[SG4] Nb6MoZn (space group I4/mmm): mean density of states in a window of roughly ±0.2 eV centred on EF = 1.065 states/eV per atom
[LAK] Ru3Rh (space group Pmm2), cell parameters taken from Ru3Co: mean density of states in a window of roughly ±0.2 eV centred on EF = 0.791 states/eV per atom, avg. Fermi velocity vF = 5.617 10⁵ m/s
[r2SCAN] (11-20) Ta3MoGa2C2 surface (space group P3m1), 7.7 Å thin film: mean density of states in a window of roughly ±0.2 eV centred on EF = 0.569 states/eV per atom
[PBEsol] BaPdZn3 (space group Pm-3m), 2 GPa: mean density of states in a window of roughly ±0.2 eV centred on EF = 0.539 states/eV per atom
[r²SCAN+D3(BJ)] Hf2PtS4Te2 (space group P3m1), on the lattice of Hf2ZrS4Te2: mean density of states in a window of roughly ±0.2 eV centred on EF = 0.134 states/eV per atom
[r2SCAN] LaPtBN (space group P4/nmm): mean density of states in a window of roughly ±0.2 eV centred on EF = 0.286 states/eV per atom
[WC] Ta2Ru (space group P-3m1): mean density of states in a window of roughly ±0.2 eV centred on EF = 0.410 states/eV per atom
[vdW-DF-C09] (100) IrCuZnGa surface (space group I-4m2), 5.7 Å thin film (remark: doubtful): mean density of states in a window of roughly ±0.2 eV centred on EF = 0.425 states/eV per atom
[BEEF-vdW] ordered SrZn1.5Cd2.5 (space group P-4m2), cell parameters taken from Sr2Zn3Al5 (remark: doubtful): mean density of states in a window of roughly ±0.2 eV centred on EF = 0.510 states/eV per atom
[TM] CoVAl (space group I4mm): mean density of states in a window of roughly ±0.2 eV centred on EF = 0.944 states/eV per atom, avg. Fermi velocity vF = 2.052 10⁵ m/s
[PBEsol] AgBi2Sb (space group P2/m), cell parameters taken from AgSn2Sb: mean density of states in a window of roughly ±0.2 eV centred on EF = 0.426 states/eV per atom, avg. Fermi velocity vF = 8.653 10⁵ m/s
[LDA] Cu5ZnAl2 (space group Cmmm), on the lattice of Ni5ZnAl2: mean density of states in a window of roughly ±0.2 eV centred on EF = 0.229 states/eV per atom
[AM05] VMoSi (space group Ima2): mean density of states in a window of roughly ±0.2 eV centred on EF = 0.952 states/eV per atom
[HISS] Ca4SnAs (space group P4/mmm): mean density of states in a window of roughly ±0.2 eV centred on EF = 0.355 states/eV per atom
[LDA] TiMoN2 (space group Amm2), on the lattice of WMoN2: mean density of states in a window of roughly ±0.2 eV centred on EF = 0.241 states/eV per atom
[HSE06] VSi2 (space group P6_222), cell parameters taken from HfSi2: mean density of states in a window of roughly ±0.2 eV centred on EF = 0.442 states/eV per atom
[WC] HfCo3B2 (space group P6/mmm): mean density of states in a window of roughly ±0.2 eV centred on EF = 0.494 states/eV per atom
[PBEsol] MnIr2Al4, thin film exposing the (0001) face, ~13 Å thick, indexed on the ordered crystal's axes, outermost Al replaced by Ga: mean density of states in a window of roughly ±0.2 eV centred on EF = 0.471 states/eV per atom, spin polarization P close to the Fermi level = -39.98 %, maximum spin magnetic moment on a single atom = 3.075 μB
[PBEsol] CoPtNi2Ag4 (space group I4mm): mean density of states in a window of roughly ±0.2 eV centred on EF = 1.245 states/eV per atom, spin polarization P close to the Fermi level = -63.66 %, Voigt–Reuss–Hill shear modulus = 50.81 GPa, Young's modulus E in the Hill approximation = 138.3 GPa, c11 = 206.0 GPa, c12 = 161.8 GPa
[SCAN] NiAgCu2 (space group P2/m), (100) in-plane biaxial strain of -1%: mean density of states in a window of roughly ±0.2 eV centred on EF = 0.491 states/eV per atom, avg. Fermi velocity vF = 5.204 10⁵ m/s, strain energy per atom = 3.555 meV atom⁻¹, average in-plane stress (σxx + σyy)/2 (tensile > 0) = -3.439 GPa
[HSE06] MoWAl (space group I4mm): mean density of states in a window of roughly ±0.2 eV centred on EF = 0.624 states/eV per atom, avg. Fermi velocity vF = 4.443 10⁵ m/s
[LDA] PtZr2S3Te3 (space group Cm): mean density of states in a window of roughly ±0.2 eV centred on EF = 0.198 states/eV per atom
[optB88-vdW] LaW2Al4 (space group I4/mmm): mean density of states in a window of roughly ±0.2 eV centred on EF = 0.531 states/eV per atom
[r2SCAN] PdCoNiAuIn6 (space group Pm), (001) in-plane biaxial strain of +3%: mean density of states in a window of roughly ±0.2 eV centred on EF = 0.332 states/eV per atom, average in-plane stress (σxx + σyy)/2 (tensile > 0) = 4.756 GPa
[N12] AgRu7 (space group Fm-3m) (remark: doubtful): mean density of states in a window of roughly ±0.2 eV centred on EF = 1.317 states/eV per atom
[HSE06+D3(BJ)] NbCdI4 (space group C2/m), cell parameters taken from VCdI4: mean density of states in a window of roughly ±0.2 eV centred on EF = 0.544 states/eV per atom
[PBEsol+SOC] CaRhCoP2 (space group I-4m2): mean density of states in a window of roughly ±0.2 eV centred on EF = 0.605 states/eV per atom, maximum spin magnetic moment on a single atom = 0.677 μB, maximum magnitude of the site-projected orbital moment = 0.007 μB
[BEEF-vdW] Co4Si (space group I4/m): mean density of states in a window of roughly ±0.2 eV centred on EF = 1.309 states/eV per atom, spin polarization P close to the Fermi level = -61.92 %, maximum spin magnetic moment on a single atom = 1.245 μB
[r2SCAN] Ta3MoN2 (space group P3m1), +3% biaxial strain in the (0001) plane: mean density of states in a window of roughly ±0.2 eV centred on EF = 0.495 states/eV per atom, strain energy per atom = 19.95 meV atom⁻¹, average in-plane stress (σxx + σyy)/2 (tensile > 0) = 8.447 GPa
[PBEsol] Fe5CoRh2 (space group I4/mmm): mean density of states in a window of roughly ±0.2 eV centred on EF = 0.669 states/eV per atom, spin polarization P close to the Fermi level = -52.26 %, maximum spin magnetic moment on a single atom = 2.890 μB
[PBEsol] BaSi2 (space group P-3m1), cell parameters taken from CaSi2: mean density of states in a window of roughly ±0.2 eV centred on EF = 0.352 states/eV per atom, avg. Fermi velocity vF = 5.990 10⁵ m/s
[PBEsol] LaV2B2 (space group I4/mmm): mean density of states in a window of roughly ±0.2 eV centred on EF = 0.956 states/eV per atom